Simulation summary

When orthorhombic Y$_{3}$Au (Cmcm, no. 63) is calculated with r2SCAN, the energy above hull is 44 meV/atom, the cohesive energy is 4.43 eV/atom, the states at Fermi level is 0.85 per eV per atom, the unenhanced Sommerfeld coefficient is 8.04 mJ/(mol K²), the density is 6.66 g/cm³ and the formation energy with spin-orbit coupling is -0.513 eV/atom.
When TlCuSnTe3 (P21/m) is calculated with r2SCAN+rVV10, the energy above hull is 35 meV/atom, the cohesive energy is 3.12 eV/atom, the states at Fermi level is 0.39 per eV per atom, the unenhanced Sommerfeld coefficient is 5.46 mJ/(mol K²), the density is 7.03 g/cm³ and the formation energy with spin-orbit coupling is -0.186 eV/atom.
We ran r2SCAN+U on trigonal Sr$_{3}$Ni$_{2}$PuO$_{9}$ (P-3m1, no. 164) and found that its energy above hull is 43 meV/atom, its states at Fermi level is 0.13 per eV per atom, its unenhanced Sommerfeld coefficient is 4.7 mJ/(mol K²), its density is 6.71 g/cm³ and its states at Fermi level with spin-orbit coupling is 0.13 per eV per atom.
We ran r2SCAN on monoclinic CeGd$_{3}$N$_{4}$ (P2/c, no. 13) and found that its energy above hull is 2 meV/atom, its cohesive energy is 6.16 eV/atom, its states at Fermi level is 0.37 per eV per atom, its unenhanced Sommerfeld coefficient is 7.04 mJ/(mol K²) and its density is 8.89 g/cm³.
We ran r2SCAN on hexagonal NbMn$_{6}$Ge$_{6}$ (P6/mmm, no. 191) and found that its energy above hull is 30 meV/atom, its cohesive energy is 3.96 eV/atom, its states at Fermi level is 0.24 per eV per atom, its unenhanced Sommerfeld coefficient is 7.4 mJ/(mol K²) and its density is 7.88 g/cm³.
We ran r2SCAN on monoclinic Ca$_{3}$Ir$_{2}$As$_{4}$ (C2/m, no. 12) and found that its energy above hull is 100 meV/atom, its cohesive energy is 4.43 eV/atom, its states at Fermi level is 0.39 per eV per atom, its unenhanced Sommerfeld coefficient is 8.28 mJ/(mol K²), its density is 6.97 g/cm³ and its formation energy with spin-orbit coupling is -0.874 eV/atom.
We ran r2SCAN on orthorhombic LaMn$_{4}$Si$_{2}$ (Cmmm, no. 65) and found that its energy above hull is 41 meV/atom, its cohesive energy is 4.15 eV/atom, its states at Fermi level is 0.53 per eV per atom, its unenhanced Sommerfeld coefficient is 8.68 mJ/(mol K²) and its density is 5.54 g/cm³.
When rhombohedral InTiTe$_{2}$ (R3m, no. 160) is calculated with r2SCAN+rVV10, the energy above hull is 77 meV/atom, the cohesive energy is 3.72 eV/atom, the states at Fermi level is 0.16 per eV per atom, the unenhanced Sommerfeld coefficient is 1.52 mJ/(mol K²), the density is 6.30 g/cm³ and the formation energy with spin-orbit coupling is -0.572 eV/atom.
We ran r2SCAN on orthorhombic Ca$_{4}$Ni$_{4}$Sn$_{3}$ (Cmcm, no. 63) and found that its energy above hull is 22 meV/atom, its cohesive energy is 3.80 eV/atom, its states at Fermi level is 0.49 per eV per atom, its unenhanced Sommerfeld coefficient is 12.6 mJ/(mol K²), its density is 5.16 g/cm³ and its formation energy with spin-orbit coupling is -0.461 eV/atom.
We ran r2SCAN on tetragonal LaPd$_{2}$Au$_{4}$ (I4/mmm, no. 139) and found that its energy above hull is 33 meV/atom, its cohesive energy is 4.25 eV/atom, its states at Fermi level is 0.36 per eV per atom, its unenhanced Sommerfeld coefficient is 5.88 mJ/(mol K²), its density is 14.1 g/cm³ and its formation energy with spin-orbit coupling is -0.566 eV/atom.
When tetragonal La$_{2}$AuGaAl$_{6}$ (P4mm, no. 99) is calculated with r2SCAN, the energy above hull is 0.0 meV/atom, the cohesive energy is 4.17 eV/atom, the states at Fermi level is 0.25 per eV per atom, the unenhanced Sommerfeld coefficient is 6.0 mJ/(mol K²), the density is 5.65 g/cm³ and the formation energy with spin-orbit coupling is -0.610 eV/atom.
When SrSc4Ni5 (P4/mmm) is calculated with r2SCAN, the energy above hull is 108 meV/atom, the cohesive energy is 4.43 eV/atom, the states at Fermi level is 0.59 per eV per atom, the unenhanced Sommerfeld coefficient is 14.0 mJ/(mol K²) and the density is 5.52 g/cm³.